Calculated properties

Pt5CdP (space group P4/mmm) by DFT-r2SCAN → density 16.90 g cm⁻³, energy above the lowest-energy combination of other phases -56 meV/atom, crystal binding energy relative to isolated atoms 5.11 eV per atom, electronic DOS g(E_F) 0.40 per eV per atom
Zr2N2Se (space group P63/mmc) by G0W0 from r2SCAN → G0W0-corrected r2SCAN minimum direct band gap 2.39 eV, energy difference between the lowest direct and fundamental quasiparticle gaps (G₀W₀, r²SCAN starting point) 1.21 eV
TbSc4S5 (space group P63/mmc) by anisotropic Eliashberg theory in r2SCAN → anisotropic Migdal–Eliashberg critical temperature T_c calculated with r²SCAN 0.4 K
KCuF4 (space group Cmcm) by DFT-HSE06 → volume magnetization μ_0M 0.00 T
Ba4N2Se (space group Cmcm) by DFT-r2SCAN → formation energy from the elements -1.05 eV per atom
Sc(CN2)F (space group Pmmm) by HSE06, on the structure from r2SCAN → electronic contribution to the relative permittivity at the HSE06 level 3.34
hexagonal antiperovskite Ba3SbN by DFT-HSE06 → calculated direct band gap 1.50 eV, density 5.46 g cm⁻³, energy above the lowest-energy combination of other phases -121 meV/atom
Ru2SbP (space group Pmn21) by DFT-r2SCAN → highest magnetic moment on any atom 0.37 Bohr magnetons, volume magnetization μ_0M 0.00 T, spin polarization ratio at the Fermi energy (absolute value) 0.0 %
Nb2IrAl3 (space group P63/mmc) by DFT-r2SCAN → volume per atom 15.4 Å^3/atom
wurtzite zinc telluride (space group P63mc), -3.6% isotropic strain within the (0001) plane by AM05 (remark: doubtful) → direction-averaged in-plane stress σ_ip (positive for tension) -4.053 GPa
Ba2BiPtO6 (space group Fm-3m) by DFT-r2SCAN → highest magnetic moment on any atom 0.21 Bohr magnetons, volume magnetization μ_0M 0.05 T, spin polarization ratio at the Fermi energy (absolute value) 65 %, min(E_non-FM) − E_FM 13 meV per magnetic atom
B3 zinc(II) oxide, -1% isotropic strain within the (001) plane by DFT-PBEsol → CBM effective mass 0.12 m₀; vs experiment: unstrained ZnO (P63mc): electron mass 0.27 m_e (mean value)
Si2CGe (space group P3m1), neutral antisite Si on the Ge sublattice (Si_Ge) (site 2 of 2), supercell of 32 atoms by RPBE → DOS near E_F (about ±0.4 eV) 0.143 states/eV per atom
MoSi (space group Pm-3m) by r2SCAN, from the optical spectrum → conduction-electron plasma energy 7.97 eV
InGa2P4H3 (space group Cmc21) by the Wannier-Mott model (on r2SCAN's masses and permittivity) → a_exc (Wannier-Mott) 27.7 Å, Wannier–Mott exciton Rydberg energy Ry* 0.035 eV
EuPt2Al2 (space group P-3m1) by DFT-r2SCAN → highest magnetic moment on any atom 6.75 Bohr magnetons, volume magnetization μ_0M 0.00 T, spin polarization ratio at the Fermi energy (absolute value) 0.0 %, min(E_non-FM) − E_FM -5 meV per magnetic atom